Computed values

compound & space group & method & result \\
\hline
CaLaNiO4 & #107 & r²SCAN+U & O 2p orbital occupancy per atom 5.0; occupied O 2p band center relative to the Fermi level -2.81 eV \\
Na3NpF8 & #139 & r²SCAN+U & Np 6d orbital occupancy per atom 1.3; occupied Np 6d band center relative to the valence band maximum -3.74 eV; Np 5f orbital occupancy per atom 3.3; occupied Np 5f band center relative to the valence band maximum -1.39 eV; F 2p orbital occupancy per atom 5.5; occupied F 2p band center relative to the valence band maximum -2.43 eV \\
AgInSn3 & #12 & r2SCAN & Sn 5s orbital occupancy per atom 1.6; occupied Sn 5s band center relative to the Fermi level -6.71 eV; Sn 5p orbital occupancy per atom 2.4; occupied Sn 5p band center relative to the Fermi level -3.22 eV \\
Sc3Pt4In & #51 & r2SCAN & Sc 3d orbital occupancy per atom 1.8; occupied Sc 3d band center relative to the Fermi level -3.10 eV; Pt 5d orbital occupancy per atom 9.0; occupied Pt 5d band center relative to the Fermi level -3.66 eV; In 5s orbital occupancy per atom 1.2; occupied In 5s band center relative to the Fermi level -6.56 eV \\
LaCu2InGe & #129 & r2SCAN & Ge 4p orbital occupancy per atom 3.3; occupied Ge 4p band center relative to the Fermi level -2.72 eV \\
Ca3Al2Sn3 & #62 & r2SCAN & Al 3p orbital occupancy per atom 2.3; occupied Al 3p band center relative to the Fermi level -3.65 eV; Sn 5s orbital occupancy per atom 1.5; occupied Sn 5s band center relative to the Fermi level -7.60 eV; Sn 5p orbital occupancy per atom 3.6; occupied Sn 5p band center relative to the Fermi level -2.33 eV \\
TlIn5Br6 & #12 & r²SCAN+rVV10 & Br 4p orbital occupancy per atom 5.3; occupied Br 4p band center relative to the valence band maximum -3.20 eV \\
Th2NpN5 & #15 & r2SCAN & Np 5f orbital occupancy per atom 3.8; occupied Np 5f band center relative to the valence band maximum -1.73 eV; N 2p orbital occupancy per atom 3.7; occupied N 2p band center relative to the valence band maximum -2.21 eV \\